Simulation summary

Calculations on Ag₈Ga₂In [C2/m] with r2SCAN yield a ⟨q_Bader⟩(Ag) of -0.11 e, a ⟨q_Bader⟩(In) of 0.44 e and a ⟨q_Bader⟩(Ga) of 0.23 e.
Calculations on GeLaSe₄Tl [Pbca] with r2SCAN+rVV10 yield a ΔE_hull of 0.0 meV per atom, a crystal binding energy relative to isolated atoms of 4.20 eV/atom, a mass density of 6.18 g/cc and a formation enthalpy with spin-orbit coupling of -1.111 eV/atom.